Simulation summary

compound, symmetry, theory, remark, result
Mn3ZnN, #221, r2SCAN, doubtful, conventional cell volume 61.87 Å³; number of atoms in the cell 5
Cd2Ti2P3Cl3, #12, PBE+D3(BJ), -, conventional cell volume 407.3 Å³; number of atoms in the cell 20; volume per atom 20.36 Å³
TlAgCd2Te3, R3m, r2SCAN+rVV10, -, cell volume V (hexagonal axes) 679.1 Å³; number of formula units Z 3
beta-NiAl, -, r2SCAN, -, unit cell volume (2 atoms) 23.48 Å³
Mg3Zn2O5, #71, r2SCAN, -, volume of the conventional unit cell (20 atoms) 189.4 Å³
Hf4TiC2N3, #71, PBEsol, -, volume of the unit cell (20 atoms) 227.7 Å³
WCu7, #139, r2SCAN, -, unit cell volume 193.8 Å³; number of atoms in the cell 16
alpha-MoGe2, -, PET-OMAD-S (machine-learned potential), -, cell volume V (Z = 4) 185.3 Å³
YCoGa5, #123, r2SCAN, -, cell volume (7 atoms) 118.5 Å³
NbTa, #221, revPBE, -, unit cell volume (2 atoms) 36.94 Å³; volume per atom 18.47 Å³
K2MnCl5, #62, r2SCAN+U, -, volume of the conventional unit cell (Z = 4) 832.0 Å³
TiSnS4, Imma, LDA, -, cell volume 488.5 Å³; number of atoms in the cell 24
HgZn3Se4, P3m1, PBEsol, -, cell volume 190.9 Å³; number of formula units Z 1; volume per atom 23.86 Å³
GaAl3P4, #215, SevenNet-0 (machine-learned potential), -, unit cell volume 167.0 Å³; number of formula units Z 1; volume per atom 20.88 Å³
CaCdO2, #141, HSE06, -, cell volume (16 atoms) 213.8 Å³; volume per atom 13.36 Å³
La5PbSi2O, I4/mcm, r2SCAN, -, unit cell volume 1036 Å³; number of atoms in the cell 36
In2GaAsBi2, #44, PET-MAD-S 1.6 (machine-learned potential), -, unit-cell volume 391.7 Å³; number of atoms in the cell 12; volume per atom 32.64 Å³
WMo2, #69, LDA, -, cell volume V 183.3 Å³; number of formula units Z 4
CdZnSe2, #156, LDA, -, cell volume V (4 atoms) 96.67 Å³
Cd3HgZnS5, #8, r2SCAN, -, volume of the unit cell (20 atoms) 484.3 Å³
face-centered cubic Ti, -, GFN1-xTB (tight binding), -, unit cell volume 73.47 Å³; number of atoms in the cell 4
tetragonal GeP, -, PBEsol, -, unit cell volume 70.22 Å³; number of atoms in the cell 4
LiAgCu16, C2/m, GFN1-xTB (tight binding), -, unit-cell volume (36 atoms) 511.3 Å³
rock-salt ZnO, #225, SCAN, -, conventional cell volume (Z = 4) 77.71 Å³